Compound & Symmetry & System & Method & Remark & Result & experiment \\
\hline
ZnNpBr6 & P-31m & - & r2SCAN+rVV10 & - & sizes of spin moments (with spin-orbit coupling, Np) 2.82 μB & - \\
Al2GeS4 & C2/m & - & r2SCAN & - & energy of formation -0.88 eV per atom & - \\
SnGe2O4 & P42/mbc & - & r2SCAN & - & elastic constant (C11) 84.7 GPa; elastic constant (C12) 74.5 GPa; elastic constant (C13) 43.6 GPa; elastic constant (C33) 190 GPa; elastic constant (C44) 34.7 GPa; elastic constant (C66) 62.3 GPa & - \\
Li3V2(HPO4)2(PO4)2 & P1 & - & HSE06 & - & sizes of the largest moments within atomic spheres (V) 1.54 μB & - \\
Pb2EuSbO6 & R-3 & - & HSE06 & - & computed band gap 2.51 eV & - \\
Ti2TaRh5 & Pbam & - & r2SCAN & - & reflectance (450 nm) 57 %; reflectance (550 nm) 55 %; reflectance (633 nm) 56 %; reflectance (650 nm) 56 % & - \\
Cs3RbAg2F9 & P-3m1 & - & r2SCAN shifted to the HSE06 gap & - & refractive index at long wavelengths 2.53; electronic permittivity 6.38; refractive index at 589 nm 2.33; birefringence at long wavelengths 0.868; birefringence at 589 nm 3.108; onset of direct absorption at 1 per μm 1.08 eV & - \\
Hg2CdZnS4 & I-42m & Hg vacancy, in the growth that favours it most & r2SCAN with HSE06 band edges & - & formation energy with Fermi level in mid gap 1.91 eV & - \\
Co3PtAl4 & Pmmm & - & SevenNet-0 (machine-learned potential) & doubtful: it relaxed to a cell whose proportions differ from the given one's by over 8% & lowest optical phonon at the zone centre (negative if imaginary) 50.66 cm⁻¹ & - \\
LiCaVF6 & P312 & - & r2SCAN+U shifted to the HSE06 gap & - & onset of direct absorption at 1 per μm 7.26 eV; computed onset above band gap 3.55 eV; onset of direct absorption at 10 per μm 7.40 eV; direct absorption at 589 nm 0.00 per μm; efficiency of an ideal solar cell 0.5 μm thick by direct absorption 0.0 % & - \\
SrTb2Se4 & Pnma & - & r2SCAN & - & density 6.10 g/cm³; energy above competing phases -23 meV/atom & density = 6.14 g/cm³ (CaFe2O4 type, X-ray density) \\
Ti6C4Sb & Cmcm & - & r2SCAN & - & states at Fermi level with spin-orbit coupling 0.28 per eV per atom & - \\